First-principles data

* Nb2SnC MAX phase: PBEsol + spin-orbit coupling plasma frequency 5.5 eV, rms electron speed at E_F 0.65 ×10⁶ m/s, total density of states at E_F (spin up + spin down) 0.42 per eV per atom, electron-phonon coupling parameter λ_ep 0.40, electron–phonon transport coupling constant λ_tr 0.43, λ_tr-weighted median phonon energy 22 meV
* Ba3As2P [P-62m]: r²SCAN+rVV10 and r²SCAN 11 component of the elastic stiffness tensor in Voigt notation 60.1 GPa, 12 component of the elastic stiffness tensor in Voigt notation 30.2 GPa, 13 component of the elastic stiffness tensor in Voigt notation 27.5 GPa, 33 component of the elastic stiffness tensor in Voigt notation 61.7 GPa, 44 component of the elastic stiffness tensor in Voigt notation 24.9 GPa
* CrZn8 [I4/mmm, no. 139]: r2SCAN meta-GGA volume per atom 14 Å^3/atom
* MnRh4Al3 [I4/mmm, no. 139]: r2SCAN meta-GGA compression modulus 206 GPa